First-principles data

formula; symmetry; case; theory; mean lattice thermal conductivity in grains of 50 nm at 300 K by the Boltzmann equation in a learned potential [W/(m K)]
NiPtO3; R-3, No. 148; temperature: 300, grain: 50; Boltzmann equation in PET-OMat, on a structure that the potential relaxed and DFT didn't; 7.64